Computed values

compound & space group & method & result \\
\hline
Nb$_{3}$CuAu$_{2}$Zn$_{6}$ & Cmmm & optB88-vdW & volume of the conventional unit cell (Z = 2) 369.0 Å³ \\
Eu2BeSi3 & P63/mmc & r2SCAN meta-GGA & volume of the conventional unit cell (12 atoms) 243.1 Å³ \\
CsKV2N4 & I-4m2 & MACE-MPA-0 (machine-learned potential) & volume of the conventional unit cell (16 atoms) 289.7 Å³ \\
SrMnF$_{6}$ & R$\bar{3}$m & r2SCAN meta-GGA & volume of the conventional unit cell (hexagonal axes, 24 atoms) 296.6 Å³ \\